Calculated properties

PBEsol predicts that FeTi2Si2 (No. 127) has a conventional cell volume of 135.3 Å³ and a number of formula units Z of 2.
PET-MAD-S 1.6 (machine-learned potential) gives Pb2MoO4 (I4/mmm) a conventional cell volume (14 atoms) of 201.2 Å³.
PET-OMat-S (machine-learned potential) predicts that IrRuPtNiSi4 (No. 46) has a conventional cell volume (32 atoms) of 428.6 Å³.
PET-OMat-S (machine-learned potential) predicts that Sn2Si3 (No. 160) has a conventional cell volume (hexagonal axes, 30 atoms) of 788.8 Å³ and a volume per atom of 26.29 Å³.
BEEF-vdW gives Ta5Ag (No. 10) a conventional cell volume (Z = 1) of 109.4 Å³.
PET-MAD-S 1.6 (machine-learned potential) gives InGaAl2P4 (No. 115) a conventional cell volume of 173.3 Å³ and a number of formula units Z of 1.
PBE+D3(BJ) predicts that Ga2SeS (No. 160) has a conventional cell volume (hexagonal axes) of 277.4 Å³ and a number of atoms in the cell of 12.
r2SCAN predicts that ZrCu4Ga (F-43m) has a conventional cell volume of 329.7 Å³ and a number of formula units Z of 4.